1. a-O<sub>0.7143</sub>Ta<sub>0.2857</sub>, substitutional molybdenum impurity at the tantalum site, site-averaged: HSE06 hybrid DFT (remark: this method missed its lab check; a learned potential made the glass) vertical level above valence band (charge +1 to 0) 4.00 eV, vertical level below conduction band (charge +1 to 0) 0.88 eV, vertical level above valence band (charge 0 to +1) 1.74 eV, vertical level below conduction band (charge 0 to +1) 3.15 eV, vertical level above valence band (charge 0 to -1) 4.63 eV, vertical level below conduction band (charge 0 to -1) 0.25 eV
2. PdSe<sub>2</sub>I<sub>6</sub> (No. 2): r²SCAN+rVV10 field gradient Vzz (Se) -40.2 ×10²¹ V/m², field gradient's asymmetry (Se) 0.60
3. TaV<sub>2</sub>Al<sub>4</sub> (No. 139): r2SCAN meta-GGA plasma frequency 2.30 eV, rms Fermi velocity 2.26 ×10⁵ m/s, resistivity times mean free path 23.9 ×10⁻¹⁶ Ω m², lowest plasma frequency 1.99 eV, highest plasma frequency 2.44 eV, resistivity times mean free path along best axis 21.9 ×10⁻¹⁶ Ω m²
4. Fe2OF3 (Imma): r²SCAN+U site moments (O) 0.21 μB